First-principles data

According to r²SCAN, selenium tetrachloride (I41/amd, #141) has a unit-cell volume of 691.4 Å³ and a number of atoms in the cell of 20. At the r2SCAN+D3(BJ)-ATM level, Sc2InGa3N6 (Pm, #6) shows a unit-cell volume of 126.4 Å³, a number of atoms in the cell of 12 and a volume per atom of 10.53 Å³. At the PBEsol level, In3NSb2 (P3m1, #156) shows a unit-cell volume of 330.3 Å³ and a number of formula units Z of 2. According to PBEsol, Al4P3As (Amm2) has a unit-cell volume (16 atoms) of 336.5 Å³. According to PBEsol, Zn2AsI (I-42d, #122) has a unit-cell volume (16 atoms) of 425.0 Å³ and a volume per atom of 26.56 Å³. At the PBEsol level, UCo2Ni2In (Imm2, #44) shows a unit-cell volume of 162.9 Å³, a number of atoms in the cell of 12 and a volume per atom of 13.58 Å³. At the PBE+D3(BJ) level, wurtzite BP (P63mc) shows a unit-cell volume of 45.72 Å³ and a number of atoms in the cell of 4. At the r²SCAN level, Ti5Nb5Ge6 (Amm2, #38) shows a unit-cell volume of 520.3 Å³ and a number of formula units Z of 2. At the PBEsol level, Cu2IrAl3 (P4/mmm, #123) shows a unit-cell volume (6 atoms) of 78.76 Å³. At the PBE level, Ba2PdTe2 (Ibam, #72) shows a unit-cell volume of 719.0 Å³ and a number of formula units Z of 4. At the PBE+D3(BJ) level, BiSbCl8 (Immm, #71) (remark: doubtful: the cells may differ in a second way, such as a distortion that only some of them made, so their differences needn't come from the stated change) shows a unit-cell volume (20 atoms) of 571.5 Å³. According to r²SCAN, LiZrTa (P63/mmc, #194) has a unit-cell volume (6 atoms) of 108.6 Å³. At the PET-MAD-S 1.6+D3(BJ) (machine-learned potential) level, ZnSF (C2, #5) shows a unit-cell volume (12 atoms) of 227.8 Å³. At the PBEsol level, Nb4W3 (Fmmm) (remark: doubtful: it relaxed to a cell whose proportions differ from the given one's by over 8%) shows a unit-cell volume of 463.9 Å³, a number of formula units Z of 4 and a volume per atom of 16.57 Å³. At the r²SCAN level, CaCoRhO4 (Pnma, #62) shows a unit-cell volume (28 atoms) of 282.0 Å³. According to SevenNet-l3i5 (machine-learned potential), Ag2Au3In (C2) has a unit-cell volume (Z = 2) of 224.9 Å³ and a volume per atom of 18.74 Å³. According to r²SCAN, thallium astatide (Fm-3m, #225) has a unit-cell volume of 367.4 Å³ and a number of formula units Z of 4. According to r2SCAN+rVV10, Be2Cl3F (P-31m, #162) has a unit-cell volume (12 atoms) of 229.9 Å³ and a volume per atom of 19.16 Å³. At the GFN1-xTB (tight binding) level, Mo2SSe3 (P-3m1) (remark: doubtful: it relaxed to a cell whose proportions differ from the given one's by over 8%) shows a unit-cell volume of 236.3 Å³ and a number of formula units Z of 2. At the r2SCAN+rVV10 level, Rb5K4Pt2C4I5 (C2/m, #12) shows a unit-cell volume of 1466 Å³ and a number of atoms in the cell of 40. At the CAM-B3LYP level, Ga4P2AsSb (P3m1) shows a unit-cell volume of 183.5 Å³ and a number of atoms in the cell of 8. According to PET-OMat-S (machine-learned potential), CsRbIn2I4 (C2, #5) has a unit-cell volume of 829.5 Å³, a number of formula units Z of 2 and a volume per atom of 51.85 Å³. According to HSE06, TlAuS2 (P4/mbm, #127) has a unit-cell volume of 206.8 Å³, a number of atoms in the cell of 8 and a volume per atom of 25.85 Å³. According to PET-OMAD-S (machine-learned potential), ScNbSe3 (R-3, #148) has a unit-cell volume (hexagonal axes, 30 atoms) of 647.6 Å³.